DFT results

## Ge0.2Si0.13Te0.67 glass
r2SCAN with HSE06's shift results
remark: a learned potential made the glass; this method failed a lab check: Tauc gap, between like materials
calculated Eg (Tauc): 0.735 eV

## BeGa2SnP4 (space group No. 82)
G0W0 from r2SCAN (with r2SCAN's spin-orbit coupling added) results
calculated G0W0+SOC direct band gap: 2.26 eV
calculated direct QP gap minus fundamental QP gap (G_0W_0, SOC included): 0.37 eV